Computed values

According to r²SCAN, LaCuZr₂N₄ (No. 63) has a linear pressure coefficient of Eg of -14.7 meV/GPa, a calculated hydrostatic deformation potential of the gap (dE_g/dlnV) of 2.91 eV, a calculated volume deformation potential of the minimum direct band gap of 2.00 eV and a B of 198 GPa.